At the r2SCAN+rVV10 level, F-43m ZnSe(110) on I-42d CuGaS2(101) shows a W_sep of 0.62 J m⁻², a minimum interfacial distance of 2.32 angstrom and an interface dipole Δ of -0.04 eV.
At the r2SCAN+rVV10 level, the HoTl(110) (Pm-3m)/ZnAl2Se4(100) (I-4) interface (remark: this method failed a lab check: work of separation) shows a W_sep of 1.19 J m⁻².
According to r2SCAN+rVV10, the B6O(0001) (R-3m)/MoTe2(0001) (P6_3/mmc) interface has a W_sep of 0.675 J m⁻², a minimum interfacial distance of 2.42 angstrom and an interface dipole Δ of 0.380 eV.
At the r2SCAN+rVV10 level, bilayer HfNI shows a work of separation W_sep of 0.298 J m⁻², a tangential stiffness of 9.98 GPa/nm and a vertical distance between the layers' facing surface atoms of 3.58 angstrom.